| Formula | Symmetry | Method | Cell volume (Z = 1) [Å³] |
|---|---|---|---|
| cubic Hg3 Pb1 Te4 | Pm-3m | MACE-MPA-0 (machine-learned potential) | 251.2 |